Crystal, Space group, Case, Method, Remark, Result
GaK2NaP2, "Ibam, No. 72", conduction electrons, r2SCAN + spin-orbit coupling, -, Seebeck coefficient at 300 K and a carrier concentration of 1e+18 cm⁻³ -523 uV/K; Seebeck coefficient at 300 K and a carrier concentration of 1e+19 cm⁻³ -328 uV/K; Seebeck coefficient at 300 K and a carrier concentration of 1e+20 cm⁻³ -158 uV/K; Seebeck coefficient at 300 K and a carrier concentration of 1e+21 cm⁻³ -89 uV/K
ZrSiO4, I41/amd, holes, r2SCAN + spin-orbit coupling, -, Seebeck coefficient at 300 K and a carrier concentration of 1e+18 cm⁻³ 640 uV/K; Seebeck coefficient at 300 K and a carrier concentration of 1e+19 cm⁻³ 442 uV/K; Seebeck coefficient at 300 K and a carrier concentration of 1e+20 cm⁻³ 248 uV/K; Seebeck coefficient at 300 K and a carrier concentration of 1e+21 cm⁻³ 95 uV/K
NO3Sr2Ta, "Cmcm, No. 63", conduction electrons, HSE06 + spin-orbit coupling, -, Seebeck coefficient at 300 K and a carrier concentration of 1e+18 cm⁻³ -482 uV/K; Seebeck coefficient at 300 K and a carrier concentration of 1e+19 cm⁻³ -284 uV/K; Seebeck coefficient at 300 K and a carrier concentration of 1e+20 cm⁻³ -94 uV/K
Mg2O4Si, "P-3m1, No. 164", hole carriers, HSE06 + spin-orbit coupling, -, Seebeck coefficient at 300 K and a carrier concentration of 1e+18 cm⁻³ 664 uV/K; Seebeck coefficient at 300 K and a carrier concentration of 1e+19 cm⁻³ 466 uV/K; Seebeck coefficient at 300 K and a carrier concentration of 1e+20 cm⁻³ 272 uV/K; Seebeck coefficient at 300 K and a carrier concentration of 1e+21 cm⁻³ 106 uV/K
La2MgO6Sn, "R-3, No. 148", hole carriers, HSE06 + spin-orbit coupling, -, Seebeck coefficient at 300 K and a carrier concentration of 1e+18 cm⁻³ 761 uV/K; Seebeck coefficient at 300 K and a carrier concentration of 1e+19 cm⁻³ 562 uV/K; Seebeck coefficient at 300 K and a carrier concentration of 1e+20 cm⁻³ 365 uV/K; Seebeck coefficient at 300 K and a carrier concentration of 1e+21 cm⁻³ 172 uV/K
GeO6Pd2, "C2/m, No. 12", conduction electrons, r2SCAN + spin-orbit coupling, -, Seebeck coefficient at 300 K and a carrier concentration of 1e+18 cm⁻³ -509 uV/K; Seebeck coefficient at 300 K and a carrier concentration of 1e+19 cm⁻³ -314 uV/K; Seebeck coefficient at 300 K and a carrier concentration of 1e+20 cm⁻³ -142 uV/K; Seebeck coefficient at 300 K and a carrier concentration of 1e+21 cm⁻³ -68 uV/K
rhombohedral Sb2Se3, R-3m, electrons, HSE06 + spin-orbit coupling, -, Seebeck coefficient at 300 K and a carrier concentration of 1e+18 cm⁻³ -227 uV/K; Seebeck coefficient at 300 K and a carrier concentration of 1e+19 cm⁻³ -94 uV/K; Seebeck coefficient at 300 K and a carrier concentration of 1e+20 cm⁻³ -45 uV/K
antifluorite Br6K2Pt, -, hole carriers, r2SCAN + spin-orbit coupling, "The undoped crystal's own electrons and holes change the coefficient by 10 μV/K or more up to 10¹⁸ per cm³ at 900 K, and the second set's often at heavier doping and lower temperature too. Those values hang on the gap, and on giving electrons and holes the same relaxation time. r2SCAN usually makes a gap too narrow. HSE06 gives these bands a gap of 1.94 eV", Seebeck coefficient at 300 K and a carrier concentration of 1e+18 cm⁻³ 638 uV/K; Seebeck coefficient at 300 K and a carrier concentration of 1e+19 cm⁻³ 441 uV/K; Seebeck coefficient at 300 K and a carrier concentration of 1e+20 cm⁻³ 256 uV/K; Seebeck coefficient at 300 K and a carrier concentration of 1e+21 cm⁻³ 114 uV/K
CaS4Sc2, "Pnma, No. 62", hole carriers, HSE06 + spin-orbit coupling, -, Seebeck coefficient at 300 K and a carrier concentration of 1e+18 cm⁻³ 494 uV/K; Seebeck coefficient at 300 K and a carrier concentration of 1e+19 cm⁻³ 297 uV/K; Seebeck coefficient at 300 K and a carrier concentration of 1e+20 cm⁻³ 118 uV/K; Seebeck coefficient at 300 K and a carrier concentration of 1e+21 cm⁻³ 41 uV/K
cubic S2Ti, "Fd-3m, No. 227", hole carriers, r2SCAN + spin-orbit coupling, "The undoped crystal's own electrons and holes change the coefficient by 10 μV/K or more up to 10¹⁹ per cm³ at 300 K, up to 10²⁰ at 600 K and up to 10²⁰ at 900 K, and the second set's often at heavier doping and lower temperature too. Those values, of which some even have their sign reversed, hang on the gap, and on giving electrons and holes the same relaxation time. r2SCAN usually makes a gap too narrow. HSE06 gives these bands a gap of 0.23 eV", Seebeck coefficient at 300 K and a carrier concentration of 1e+18 cm⁻³ -10 uV/K; Seebeck coefficient at 300 K and a carrier concentration of 1e+19 cm⁻³ 32 uV/K; Seebeck coefficient at 300 K and a carrier concentration of 1e+20 cm⁻³ 99 uV/K; Seebeck coefficient at 300 K and a carrier concentration of 1e+21 cm⁻³ 58 uV/K
Mo2Se4Te2W, "P3m1, No. 156", hole carriers, HSE06 + spin-orbit coupling, -, Seebeck coefficient at 300 K and a carrier concentration of 1e+18 cm⁻³ 590 uV/K; Seebeck coefficient at 300 K and a carrier concentration of 1e+19 cm⁻³ 393 uV/K; Seebeck coefficient at 300 K and a carrier concentration of 1e+20 cm⁻³ 200 uV/K; Seebeck coefficient at 300 K and a carrier concentration of 1e+21 cm⁻³ 33 uV/K
CaO6SiTe, "P312, No. 149", hole carriers, HSE06 + spin-orbit coupling, "The holes are so heavy that they may hop rather than move in bands, which the calculation assumes", Seebeck coefficient at 300 K and a carrier concentration of 1e+18 cm⁻³ 826 uV/K; Seebeck coefficient at 300 K and a carrier concentration of 1e+19 cm⁻³ 628 uV/K; Seebeck coefficient at 300 K and a carrier concentration of 1e+20 cm⁻³ 429 uV/K; Seebeck coefficient at 300 K and a carrier concentration of 1e+21 cm⁻³ 232 uV/K
Ga2O7Si2, "P2_1/c, No. 14", hole carriers, r2SCAN + spin-orbit coupling, "The holes are so heavy that they may hop rather than move in bands, which the calculation assumes", Seebeck coefficient at 300 K and a carrier concentration of 1e+18 cm⁻³ 810 uV/K; Seebeck coefficient at 300 K and a carrier concentration of 1e+19 cm⁻³ 612 uV/K; Seebeck coefficient at 300 K and a carrier concentration of 1e+20 cm⁻³ 413 uV/K; Seebeck coefficient at 300 K and a carrier concentration of 1e+21 cm⁻³ 214 uV/K
cubic GaSb, -, conduction electrons, r2SCAN + spin-orbit coupling, "The undoped crystal's own electrons and holes change the coefficient by 10 μV/K or more up to 10¹⁸ per cm³ at 600 K and up to 10¹⁹ at 900 K, and the second set's often at heavier doping and lower temperature too. Those values hang on the gap, and on giving electrons and holes the same relaxation time. r2SCAN usually makes a gap too narrow. HSE06 gives these bands a gap of 0.66 eV", Seebeck coefficient at 300 K and a carrier concentration of 1e+18 cm⁻³ -143 uV/K; Seebeck coefficient at 300 K and a carrier concentration of 1e+19 cm⁻³ -164 uV/K; Seebeck coefficient at 300 K and a carrier concentration of 1e+20 cm⁻³ -78 uV/K
AsInS4, "I-4, No. 82", hole carriers, r2SCAN + spin-orbit coupling, -, Seebeck coefficient at 300 K and a carrier concentration of 1e+18 cm⁻³ 584 uV/K; Seebeck coefficient at 300 K and a carrier concentration of 1e+19 cm⁻³ 387 uV/K; Seebeck coefficient at 300 K and a carrier concentration of 1e+20 cm⁻³ 210 uV/K; Seebeck coefficient at 300 K and a carrier concentration of 1e+21 cm⁻³ 117 uV/K
O15P4SiY2, "P2_12_12, No. 18", hole carriers, HSE06 + spin-orbit coupling, -, Seebeck coefficient at 300 K and a carrier concentration of 1e+18 cm⁻³ 668 uV/K; Seebeck coefficient at 300 K and a carrier concentration of 1e+19 cm⁻³ 470 uV/K; Seebeck coefficient at 300 K and a carrier concentration of 1e+20 cm⁻³ 272 uV/K; Seebeck coefficient at 300 K and a carrier concentration of 1e+21 cm⁻³ 89 uV/K
kesterite Cu2GeSe4Zn, -, conduction electrons, HSE06 + spin-orbit coupling, -, Seebeck coefficient at 300 K and a carrier concentration of 1e+18 cm⁻³ -228 uV/K; Seebeck coefficient at 300 K and a carrier concentration of 1e+19 cm⁻³ -96 uV/K; Seebeck coefficient at 300 K and a carrier concentration of 1e+20 cm⁻³ -65 uV/K
ordered Cd0.2Zn0.8Se, "I-4m2, No. 119", hole carriers, r2SCAN + spin-orbit coupling, -, Seebeck coefficient at 300 K and a carrier concentration of 1e+18 cm⁻³ 488 uV/K; Seebeck coefficient at 300 K and a carrier concentration of 1e+19 cm⁻³ 298 uV/K; Seebeck coefficient at 300 K and a carrier concentration of 1e+20 cm⁻³ 136 uV/K; Seebeck coefficient at 300 K and a carrier concentration of 1e+21 cm⁻³ 38 uV/K
DyS2Tl, "R-3m, No. 166", hole carriers, r2SCAN + spin-orbit coupling, -, Seebeck coefficient at 300 K and a carrier concentration of 1e+18 cm⁻³ 374 uV/K; Seebeck coefficient at 300 K and a carrier concentration of 1e+19 cm⁻³ 187 uV/K; Seebeck coefficient at 300 K and a carrier concentration of 1e+20 cm⁻³ 57 uV/K
CaP7, P21/c, holes, HSE06 + spin-orbit coupling, -, Seebeck coefficient at 300 K and a carrier concentration of 1e+18 cm⁻³ 575 uV/K; Seebeck coefficient at 300 K and a carrier concentration of 1e+19 cm⁻³ 378 uV/K; Seebeck coefficient at 300 K and a carrier concentration of 1e+20 cm⁻³ 193 uV/K; Seebeck coefficient at 300 K and a carrier concentration of 1e+21 cm⁻³ 52 uV/K
BaBiO(AsO4), P-1, electrons, r2SCAN + spin-orbit coupling, -, Seebeck coefficient at 300 K and a carrier concentration of 1e+18 cm⁻³ -570 uV/K; Seebeck coefficient at 300 K and a carrier concentration of 1e+19 cm⁻³ -374 uV/K; Seebeck coefficient at 300 K and a carrier concentration of 1e+20 cm⁻³ -197 uV/K; Seebeck coefficient at 300 K and a carrier concentration of 1e+21 cm⁻³ -74 uV/K
PtGe2Te2Se2, C2/m, holes, r2SCAN + spin-orbit coupling, "The undoped crystal's own electrons and holes change the coefficient by 10 μV/K or more up to 10¹⁸ per cm³ at 300 K, up to 10¹⁹ at 600 K and up to 10²⁰ at 900 K, and the second set's often at heavier doping and lower temperature too. Those values, of which some even have their sign reversed, hang on the gap, and on giving electrons and holes the same relaxation time. r2SCAN usually makes a gap too narrow. HSE06 gives these bands a gap of 0.40 eV", Seebeck coefficient at 300 K and a carrier concentration of 1e+18 cm⁻³ 209 uV/K; Seebeck coefficient at 300 K and a carrier concentration of 1e+19 cm⁻³ 291 uV/K; Seebeck coefficient at 300 K and a carrier concentration of 1e+20 cm⁻³ 134 uV/K; Seebeck coefficient at 300 K and a carrier concentration of 1e+21 cm⁻³ 35 uV/K
I2O6Zn, "P2_1, No. 4", hole carriers, r2SCAN + spin-orbit coupling, -, Seebeck coefficient at 300 K and a carrier concentration of 1e+18 cm⁻³ 725 uV/K; Seebeck coefficient at 300 K and a carrier concentration of 1e+19 cm⁻³ 527 uV/K; Seebeck coefficient at 300 K and a carrier concentration of 1e+20 cm⁻³ 329 uV/K; Seebeck coefficient at 300 K and a carrier concentration of 1e+21 cm⁻³ 135 uV/K
HoP5, "P2_1/m, No. 11", conduction electrons, r2SCAN + spin-orbit coupling, "The undoped crystal's own electrons and holes change the coefficient by 10 μV/K or more up to 10¹⁹ per cm³ at 600 K and up to 10¹⁹ at 900 K, and the second set's often at heavier doping and lower temperature too. Those values hang on the gap, and on giving electrons and holes the same relaxation time. r2SCAN usually makes a gap too narrow. In the DFT code and without spin-orbit coupling, HSE06 gives these bands a gap of 0.67 eV", Seebeck coefficient at 300 K and a carrier concentration of 1e+18 cm⁻³ -434 uV/K; Seebeck coefficient at 300 K and a carrier concentration of 1e+19 cm⁻³ -240 uV/K; Seebeck coefficient at 300 K and a carrier concentration of 1e+20 cm⁻³ -76 uV/K